Simulation summary

tetragonal CoPt9Zn2 (P4/mmm, tetragonal) was studied in r2SCAN, where its volume per atom equals 14.7 A^3/atom.

Within PBEsol, a neutral missing Sn atom (next to 2 Ge, 1 Si and 1 Sn) in orthorhombic ordered Sn0.375Si0.125Ge0.5 (Amm2, orthorhombic) (32-atom cell) (remark: doubtful: a label or description may not fit the structure that was computed) is found to have a N(E) within ~0.4 eV of EF of 0.252 states/eV per atom.

Within HSE06, monoclinic Ru(NH3)4(HSO3)2 (P2_1/c, monoclinic) is found to have a theoretical smallest valence-to-conduction band separation at the same k-point of 4.53 eV and a theoretical E_gap with SO coupling of 4.49 eV.

tetragonal MgTiPt14 (P4/mmm, tetragonal) was studied in r2SCAN, where its CIELAB lightness L* equals 88, its a* coordinate in CIELAB color space equals -2, its CIELAB yellow-blue coordinate b* equals 4 and its C*ab equals 4.

Within r2SCAN, tetragonal La2AgO4 (I4/mmm, tetragonal) is found to have a 2p-projected electron count per O site in the occupied bands of 4.8 and a band center ε_2p − EF of occupied O states of -2.47 eV.

Within r2SCAN, rock-salt YSb (Fm-3m, cubic) is found to have a ΔHf of -1.40 eV/atom. When it is measured, the formation enthalpy is -50 kcal/mol (NaCl type).

Within MACE-MPA-0 (machine-learned potential), CuAg (I41/amd) is found to have an elastic tensor component C44 of 43.12 GPa and a Poisson's ratio (Voigt–Reuss–Hill average) of 0.422.

Within HISS, SrAl2HfO6 (R3) is found to have a minimum optical phonon frequency ω_min at the Γ point (imaginary modes negative) of 156.8 1/cm.